[r2SCAN+rVV10] K2LiScI2Br4 (I4/m), (110) plane strained biaxially by -0.75%: E_strained − E_unstrained = 0.440 meV per atom, mean biaxial stress (tension positive) = -0.309 GPa
[r²SCAN] AuCuO (P2_1/m), (100) plane strained biaxially by +0.5%: E_strained − E_unstrained = 0.054 meV per atom, mean biaxial stress (tension positive) = 0.233 GPa
[GAM] Sc2InAl3N6 (P-3m1), -0.8% biaxial strain in the (0001) plane: E_strained − E_unstrained = 2.347 meV per atom, mean biaxial stress (tension positive) = -4.059 GPa
[HSE06] AsTe2 (C2/m), [001]–[010] shear strain: +1.5%: E_strained − E_unstrained = -0.022 meV per atom, τ = 0.057 GPa
[r²SCAN] ZrGeO4 (zirconium germanate) (Cmmm), (001) plane strained biaxially by -1.5%: E_strained − E_unstrained = 6.337 meV per atom, mean biaxial stress (tension positive) = -6.193 GPa
[PBEsol] LuSb2O4Cl (P4/mmm), +0.8% biaxial strain in the (100) plane: E_strained − E_unstrained = 0.764 meV per atom, mean biaxial stress (tension positive) = 1.009 GPa
[PET-OMat-S (machine-learned potential)] Pd2CuIn (P4/mmm), (110) plane strained biaxially by +2%: E_strained − E_unstrained = 8.077 meV per atom, mean biaxial stress (tension positive) = 4.049 GPa
[PET-OMat-S+D3(BJ) (machine-learned potential)] ordered Ta1.5Nb0.5O5 (P1), -3% uniaxial strain parallel to [100]: E_strained − E_unstrained = 5.318 meV per atom, uniaxial stress (+ tensile, − compressive) = -4.651 GPa